Simulation summary

Formula & Space group & Theory & Lattice thermal conductivity at 300 K by Slack's formula [W/(m K)] \\
\hline
Al2 O6 U1 & P-31m, no. 162 & Slack's formula on r2SCAN's elastic constants & 16.2 \\
Be1 Na2 O4 Si1 & I-4, no. 82 & Slack's formula on r2SCAN's elastic constants & 11.6 \\
Ga1 N4 Sb1 Zn2 & Pc, no. 7 & Slack's formula on r2SCAN's elastic constants & 8.7 \\
B2 Be1 O5 Zn1 & P21/c, no. 14 & Slack's formula on r2SCAN's elastic constants & 4.1 \\